{"compound": "Co2Ge", "space_group": "P-62m", "method": "MACE-MPA-0 (machine-learned potential)", "unit cell volume (9 atoms) [Å³]": 104.9}
{"compound": "Ca2MnGeO6", "space_group": "P21/c", "method": "r2SCAN meta-GGA", "unit cell volume (Z = 2) [Å³]": 206.6}
{"compound": "Ga4PAsSb2", "space_group": "P3m1", "method": "r2SCAN+D3(BJ)-ATM", "conventional cell volume [Å³]": 198.2, "number of atoms in the cell": 8, "volume per atom [Å³]": 24.78}
{"compound": "LaY5SbAs5", "space_group": "P1", "method": "PET-OMAD-S (machine-learned potential)", "unit cell volume (12 atoms) [Å³]": 304.9, "volume per atom [Å³]": 25.41}
{"compound": "Hg3ZnSe2Te2", "space_group": "Pmm2", "method": "r2SCAN meta-GGA", "unit cell volume [Å³]": 244.8, "number of formula units Z": 1}
{"compound": "Nb3CN2", "space_group": "Pmmn", "method": "SCAN", "conventional cell volume (Z = 2) [Å³]": 133.7}
{"compound": "monocalcium aluminate", "space_group": "Fd-3m", "method": "r2SCAN meta-GGA", "cell volume (Z = 8) [Å³]": 602.0, "volume per atom [Å³]": 10.75}
{"compound": "VRu3", "space_group": "Pm-3m", "method": "PET-OMat-S (machine-learned potential)", "volume of the conventional unit cell [Å³]": 54.87, "number of formula units Z": 1, "volume per atom [Å³]": 13.72}